Compound	Symmetry	Case	Theory	Remark	Result
low-BaSi₂O₅	-	O self-interstitial	DD-RSH-CAM	-	trap level E_t − E_v (2−/−) 5.34 eV; trap depth E_c − E_t (2−/−) 3.81 eV
amorphous O₀.₆Y₀.₄	-	Ag interstitial, site-averaged	r²SCAN	the same calculation in HSE06 failed its lab check; a learned potential made the glass	trap level E_t − E_v (2+/3+) 0.31 eV; trap level E_t − E_v (+/2+) 0.52 eV; trap level E_t − E_v (0/+) 3.07 eV; trap level E_t − E_v (−/0) 2.69 eV; trap level E_t − E_v (+/3+) 0.41 eV; trap level E_t − E_v (−/+) 2.88 eV
amorphous InGaZnO4	-	interstitial Pt, mean over sites	HSE	this method failed its lab check; a learned potential made the glass; often metastable	trap level E_t − E_v (+/2+) 2.65 eV; trap depth E_c − E_t (+/2+) 0.04 eV
LiAlTe₂	I4̄2d, #122	Te-site vacancy	DD-RSH-CAM	further charges may be stable	trap level E_t − E_v (0/2+) 1.26 eV; trap depth E_c − E_t (0/2+) 2.29 eV; trap level E_t − E_v (2−/0) 2.95 eV; trap depth E_c − E_t (2−/0) 0.59 eV
Sr7Zr(BO3)6	R-3	La on Sr's site, site 3a at 0 0 0	HSE	further charges may be stable	trap level E_t − E_v (0/+) 5.05 eV; trap depth E_c − E_t (0/+) 0.82 eV; trap level E_t − E_v (−/0) 5.29 eV; trap depth E_c − E_t (−/0) 0.58 eV
rhombohedral YOF	-	O-site vacancy	r2SCAN with HSE06 band edges	further charges may be stable	trap level E_t − E_v (2−/−) 6.23 eV; trap depth E_c − E_t (2−/−) 0.41 eV
KLi₄NbO₅	P1̄, #2	substitutional N on the O site, Wyckoff position 2i (0.42, 0.71, 0.87)	DD-RSH-CAM	further charges may be stable	trap level E_t − E_v (2+/3+) 2.11 eV; trap depth E_c − E_t (2+/3+) 5.49 eV; trap level E_t − E_v (+/2+) 2.67 eV; trap depth E_c − E_t (+/2+) 4.93 eV; trap level E_t − E_v (0/+) 2.93 eV; trap depth E_c − E_t (0/+) 4.67 eV
Ba2Si5N8	Pmn21	P on Si's site, site 2a at 0 0.95 0.69	HSE	-	trap level E_t − E_v (0/+) 3.94 eV; trap depth E_c − E_t (0/+) 0.19 eV
cubic diamond (C)	-	complex formed by O at a substitutional site and As at a substitutional site	HSE	As_C–O_C(0) has rearranged away from the named sites	trap level E_t − E_v (0/+) 1.86 eV; trap depth E_c − E_t (0/+) 3.44 eV
CaFe2O4-type SrIn₂O₄	-	substitutional Mg on the In site, on the 4c site with fractional coordinates (0.07, 0.25, 0.39)	HSE	-	trap level E_t − E_v (+/3+) 0.32 eV; trap depth E_c − E_t (+/3+) 3.17 eV; trap level E_t − E_v (−/+) 0.86 eV; trap depth E_c − E_t (−/+) 2.62 eV
Cu₂MgSiSeS₃	Cm, #8	substitutional P on the Si site	r2SCAN with HSE06 band edges	-	trap level E_t − E_v (3−/2−) 2.65 eV; trap depth E_c − E_t (3−/2−) 0.04 eV
m-HfO₂	-	complex formed by the Cu interstitial and substitutional C on the O site	PBE0	the host may rearrange around C_O–Cu_i(+4); a level of C_O–Cu_i may be missing	trap level E_t − E_v (0/4+) 2.90 eV
Ruddlesden-Popper Sr2TiO4	I4/mmm	La on Sr's site	HSE	-	trap level E_t − E_v (0/+) 3.52 eV; trap depth E_c − E_t (0/+) 0.00 eV
perovskite YScO₃	-	substitutional Mg on the Y site	DD-RSH-CAM	-	trap level E_t − E_v (−/+) 1.59 eV; trap depth E_c − E_t (−/+) 6.14 eV
NdBi₂O₄Br	P4/mmm, #123	Br-site vacancy	DD-RSH-CAM	4f levels left out	trap level E_t − E_v (0/+) 2.67 eV; trap depth E_c − E_t (0/+) 0.00 eV
BaSi(PO₄)₂	C2/m, #12	O self-interstitial	HSE	further charges may be stable	trap level E_t − E_v (0/+) 1.26 eV; trap depth E_c − E_t (0/+) 6.13 eV; trap level E_t − E_v (2−/0) 3.38 eV; trap depth E_c − E_t (2−/0) 4.01 eV
SrMg3TiN4	I41/a	Ti on Mg's site, site 16f at 0.02 0.41 0.06	HSE	-	trap level E_t − E_v (+/2+) 2.75 eV; trap depth E_c − E_t (+/2+) 0.84 eV; trap level E_t − E_v (0/+) 3.12 eV; trap depth E_c − E_t (0/+) 0.47 eV; trap level E_t − E_v (−/0) 3.30 eV; trap depth E_c − E_t (−/0) 0.29 eV
4H-SiC	-	complex formed by substitutional P on the Si site and substitutional As on the Si site	HSE	-	trap level E_t − E_v (0/2+) 2.81 eV; trap depth E_c − E_t (0/2+) 0.33 eV
ordered Cd₀.₁₂₅Zn₀.₈₇₅Se	F4̄3m, #216	substitutional Al on the Zn site, Wyckoff site 24g, x = 0.0, y = 0.25, z = 0.25	r2SCAN with HSE06 band edges	further charges may be stable	trap level E_t − E_v (0/+) 2.19 eV; trap depth E_c − E_t (0/+) 0.02 eV
wurtzite-derived MgGeN₂	-	substitutional Fe on the Mg site	r2SCAN with HSE06 band edges	-	trap level E_t − E_v (0/+) 2.26 eV; trap depth E_c − E_t (0/+) 1.88 eV
Ba3(PO4)2	R-3m	Na on Ba's site, site 6c at 0 0 0.21	r2SCAN with HSE06 band edges	-	trap level E_t − E_v (−/0) 1.24 eV; trap depth E_c − E_t (−/0) 5.76 eV
Sr2CaO3	P-3m1	interstitial O	r2SCAN with HSE06 band edges	-	trap level E_t − E_v (0/+) 0.56 eV; trap depth E_c − E_t (0/+) 4.31 eV; trap level E_t − E_v (2−/0) 3.04 eV; trap depth E_c − E_t (2−/0) 1.83 eV
AgCu₃O₂	R3̄m, #166	Cu-site vacancy	r2SCAN with HSE06 band edges	-	trap level E_t − E_v (−/0) 0.12 eV; trap depth E_c − E_t (−/0) 1.83 eV
2H-MoS2	P63/mmc	F on S's site next to Se on S's site	HSE	F_S–Se_S(0) has its parts in two layers	trap level E_t − E_v (0/+) 0.56 eV; trap depth E_c − E_t (0/+) 0.87 eV